| Compound | Space group | Functional | Result |
|---|---|---|---|
| Ag6AuIn | P-6m2 | DFT-r2SCAN | worst-axis ρ0λ 14.7 ×10⁻¹⁶ Ω m² |
| monoclinic PtY2Zn2 | C2/m, no. 12 | DFT-r2SCAN | ħω_p (intraband, unscreened) 3.66 eV; smallest principal Drude plasma energy ħω_p 2.68 eV; lowest bulk plasmon energy 13.30 eV; plasmonic quality factor −ε1/ε2 at 633 nm 0.50; solar-weighted absorptance of an optically thick sample 38 %; light transmittance τv of a 10 nm layer 36 % |
| rhombohedral PaPb2S6Sc | R3, no. 146 | r2SCAN+rVV10 | computed smallest direct band-gap energy Eg,dir 1.79 eV; computed band gap with SOC 1.48 eV |
| monoclinic InLiO6Si2 | C2/c, no. 15 | r2SCAN+rVV10 | E_form -2.70 eV per atom |
| tetragonal CGa2Sc6 | P4/mmm, no. 123 | DFT-r2SCAN | site-resolved magnetic moment (Ga) -0.04 μ_B |
| orthorhombic Br6CoZn2 | Ibam, no. 72 | DFT-HSE06 | computed energy gap 4.24 eV |
| tetragonal Mn4MoV5 | P4/mmm, no. 123 | DFT-r2SCAN | g(EF) 0.43 per eV per atom |
| orthorhombic LiS3ThTl | Cmcm, no. 63 | r2SCAN+rVV10 shifted to the HSE06 gap | photon energy hν at the 1 per micron onset of direct absorption 3.58 eV; computed absorption onset energy minus bandgap 0.50 eV; photon energy hν at the 10 per micron onset of direct absorption 3.86 eV; direct absorption coefficient at 589 nm 0.00 per μm; maximum theoretical PV efficiency for a 0.5-micrometer-thick absorber (direct absorption only) 1.0 % |